DFT (r2SCAN) run on Cs2AmF6 in P-3m1 finished: electron effective mass for density of states calculations = 18 m_0, effective density of states for electrons at T = 300 K = 1.9e+21 cm⁻³, energy offset of the next same-spin conduction band = 0.08 eV, separation between E_c↑ and E_c↓ = 1.90 eV, hole mass = 46 m_0, density-of-states mass m_d* for holes = 16 m_0
DFT (r2SCAN) run on Zr5Ta in Cm finished: average volume per atom = 22.3 Å³ per atom
PET-OMat-S (machine-learned potential) run on Al3P2As in Imm2, at 2 GPa finished: mean κ_lat (T = 300 K) = 43.35 W/mK, lattice thermal conductivity (κ_xx + κ_yy + κ_zz)/3 at 300 K with one isotope per element = 43.35 W/mK
DFT (r2SCAN) run on SrPtGa in P63/mmc finished: Pt 5d PDOS per atom integrated over occupied states = 9.2, occupied Pt 5d band centre relative to E_F = -3.28 eV, Ga 4s PDOS per atom integrated over occupied states = 1.5, occupied Ga 4s band centre relative to E_F = -6.50 eV, Ga 4p PDOS per atom integrated over occupied states = 2.4, occupied Ga 4p band centre relative to E_F = -2.72 eV
PET-OMat-S (machine-learned potential) run on epsilon-Ti2N in P42/mnm, -4.5% uniaxial strain along [001] finished: strain energy = 29.07 meV atom⁻¹, σ (uniaxial, tension positive) = -17.77 GPa
r²SCAN+rVV10 run on tetragonal WSi2(110) covered by β-Ta2N(0001) finished: W_sep = 5.33 J m⁻², d_min (film–substrate) = 2.50 Å, work function of the film minus that of the substrate = 0.660 eV
mBEEF run on AgPtCu2 in P2/c, 2 + 2 superlattice (remark: doubtful: it includes the strain energy of another functional's geometry) finished: ΔH_f = 0.00 eV atom⁻¹
r²SCAN+U run on Mn2(SO4)3 in P21/c finished: energy above the hull (EAH) = 0.0 meV atom⁻¹, mass density = 3.22 g/cc; vs observed: Mn2(SO4)3 (phase not stated): density = 3.24 g/cm³ (288 K)
r²SCAN+U run on Na2Tl2CoF6 in C2/m finished: magnetic polarization J = 0.20 T
DFT (PBEsol) run on La2Zn3Al5 in P4mm finished: mass density = 5.17 g/cc, decomposition energy (negative if stable) = -6 meV atom⁻¹, DOS(E_F) = 0.28 per eV per atom
DFT (r2SCAN) run on RhF3 in Cmc21 finished: CBM effective mass = 2.00 m_0
hybrid DFT (HSE06) run on RbKFe2I8 in C2/m finished: maximum absolute local magnetic moment on Fe (atomic-sphere integration) = 3.88 Bohr magnetons, maximum absolute local magnetic moment on I (atomic-sphere integration) = 0.13 Bohr magnetons
r²SCAN+rVV10 run on Ag2AlCl6 in C2/c finished: Ag 4d PDOS per atom integrated over occupied states = 9.7, occupied Ag 4d band centre relative to E_F = -2.71 eV, Al 3p PDOS per atom integrated over occupied states = 1.4, Cl 3p PDOS per atom integrated over occupied states = 5.5, occupied Cl 3p band centre relative to E_F = -2.67 eV
HSE06+SOC run on In2SnO5 in Cmcm, electrons finished: (S²σ/τ)_max at T = 300 K = 2.0 ×10¹⁰ W/(m K² s), (S²σ/τ)_max at T = 600 K = 5.7 ×10¹⁰ W/(m K² s), (S²σ/τ)_max at T = 900 K = 10 ×10¹⁰ W/(m K² s)
r²SCAN+rVV10 with HSE06 band edges run on CsTbZnSe3 in Cmcm, Zn-on-Tb antisite finished: number of unpaired non-4f electrons (q = +1) = 0.00, number of unpaired non-4f electrons (q = 0) = 1, number of unpaired non-4f electrons (q = -1) = 0.00
DFT (r2SCAN) run on Mg8Rh2Ag in C2/m finished: elastic constant C44 = 38.9 GPa, elastic constant C55 = 11.8 GPa, elastic constant C66 = 51.2 GPa, elastic constant C15 = -20.3 GPa, elastic constant C25 = 4.9 GPa, elastic constant C35 = 2.4 GPa